When holes in Li3SmBi2 in P-3m1, trigonal is calculated with r2SCAN + SOC (remark: The undoped crystal's own electrons and holes change the coefficient by 10 μV/K or more up to 10²⁰ per cm³ at 300 K, up to 10²⁰ at 600 K and up to 10²⁰ at 900 K, and the second set's often at heavier doping and lower temperature too. Those values, of which some even have their sign reversed, hang on the overlap, and on giving electrons and holes the same relaxation time. r2SCAN can close a real gap. In the DFT code and without spin-orbit coupling, HSE06 gives these bands no gap), the thermoelectric power (TEP) at 900 K with doping of 1e+18 per cubic centimetre is -23 μV/K, the thermoelectric power (TEP) at 900 K with doping of 1e+19 per cubic centimetre is -22 μV/K, the thermoelectric power (TEP) at 900 K with doping of 1e+20 per cubic centimetre is -10 μV/K and the thermoelectric power (TEP) at 900 K with doping of 1e+21 per cubic centimetre is 46 μV/K.

When holes in T-yttrium orthotantalate is calculated with r2SCAN + SOC, the thermoelectric power (TEP) at 900 K with doping of 1e+18 per cubic centimetre is 844 μV/K, the thermoelectric power (TEP) at 900 K with doping of 1e+19 per cubic centimetre is 646 μV/K, the thermoelectric power (TEP) at 900 K with doping of 1e+20 per cubic centimetre is 448 μV/K and the thermoelectric power (TEP) at 900 K with doping of 1e+21 per cubic centimetre is 250 μV/K.

We ran HSE06 + SOC on holes in BeSnAsP in I212121 and found that its thermoelectric power (TEP) at 900 K with doping of 1e+18 per cubic centimetre is 602 μV/K, its thermoelectric power (TEP) at 900 K with doping of 1e+19 per cubic centimetre is 407 μV/K, its thermoelectric power (TEP) at 900 K with doping of 1e+20 per cubic centimetre is 231 μV/K and its thermoelectric power (TEP) at 900 K with doping of 1e+21 per cubic centimetre is 101 μV/K.

We ran r2SCAN + SOC on holes in BiInTe3 in P2_1/m, monoclinic (remark: The undoped crystal's own electrons and holes change the coefficient by 10 μV/K or more up to 10¹⁹ per cm³ at 300 K, up to 10²⁰ at 600 K and up to 10²⁰ at 900 K, and the second set's often at heavier doping and lower temperature too. Those values, of which some even have their sign reversed, hang on the gap, and on giving electrons and holes the same relaxation time. r2SCAN usually makes a gap too narrow. HSE06 gives these bands a gap of 0.24 eV) and found that its thermoelectric power (TEP) at 900 K with doping of 1e+18 per cubic centimetre is -51 μV/K, its thermoelectric power (TEP) at 900 K with doping of 1e+19 per cubic centimetre is -38 μV/K, its thermoelectric power (TEP) at 900 K with doping of 1e+20 per cubic centimetre is 96 μV/K and its thermoelectric power (TEP) at 900 K with doping of 1e+21 per cubic centimetre is 117 μV/K.

We ran HSE06 + SOC on holes in Cd2OS in Cm, monoclinic and found that its thermoelectric power (TEP) at 900 K with doping of 1e+18 per cubic centimetre is 705 μV/K, its thermoelectric power (TEP) at 900 K with doping of 1e+19 per cubic centimetre is 518 μV/K, its thermoelectric power (TEP) at 900 K with doping of 1e+20 per cubic centimetre is 320 μV/K and its thermoelectric power (TEP) at 900 K with doping of 1e+21 per cubic centimetre is 126 μV/K.

We ran r2SCAN + SOC on holes in Ta2CrB2 in P4/mbm, tetragonal (remark: The undoped crystal's own electrons and holes change the coefficient by 10 μV/K or more up to 10²¹ per cm³ at 300 K, up to 10²¹ at 600 K and up to 10²¹ at 900 K, and the second set's often at heavier doping and lower temperature too. Those values hang on the overlap, and on giving electrons and holes the same relaxation time. r2SCAN can close a real gap) and found that its thermoelectric power (TEP) at 900 K with doping of 1e+18 per cubic centimetre is 2 μV/K, its thermoelectric power (TEP) at 900 K with doping of 1e+19 per cubic centimetre is 2 μV/K, its thermoelectric power (TEP) at 900 K with doping of 1e+20 per cubic centimetre is 4 μV/K and its thermoelectric power (TEP) at 900 K with doping of 1e+21 per cubic centimetre is 17 μV/K.

We ran r2SCAN + SOC on electron carriers in LaYZn2As2O2 in P4mm, tetragonal and found that its thermoelectric power (TEP) at 900 K with doping of 1e+18 per cubic centimetre is -532 μV/K, its thermoelectric power (TEP) at 900 K with doping of 1e+19 per cubic centimetre is -344 μV/K, its thermoelectric power (TEP) at 900 K with doping of 1e+20 per cubic centimetre is -181 μV/K and its thermoelectric power (TEP) at 900 K with doping of 1e+21 per cubic centimetre is -97 μV/K.

We ran r2SCAN + SOC on electron carriers in ordered Cd0.8Zn0.2Te in R3m, rhombohedral and found that its thermoelectric power (TEP) at 900 K with doping of 1e+18 per cubic centimetre is -354 μV/K, its thermoelectric power (TEP) at 900 K with doping of 1e+19 per cubic centimetre is -176 μV/K and its thermoelectric power (TEP) at 900 K with doping of 1e+20 per cubic centimetre is -61 μV/K.